[r2SCAN] Sc-Zr-Ni compound Sc4ZrNi (P4/mmm, No. 123): interband ε2 (3 eV) = 11, interband ε2 (5 eV) = 6.6
[r2SCAN] Y3Ti3Rh9Si2 (yttrium titanium rhodium silicide) (P-62m, No. 189): interband ε2 (3 eV) = 18, interband ε2 (5 eV) = 9.6